Computed values

FeRuSi<sub>4</sub> (Cmce)
functional: r2SCAN
volume: 13.1 Å^3/atom

Ru<sub>2</sub>ZrN (Cmmm)
functional: HISS
volume: 13.7 Å^3/atom

Ac3Si2O7Cl3 (P21)
functional: r2SCAN
volume: 17.5 Å^3/atom

La<sub>5</sub>CuBi<sub>3</sub> (P6<sub>3</sub>/mcm)
functional: r2SCAN
volume: 31.7 Å^3/atom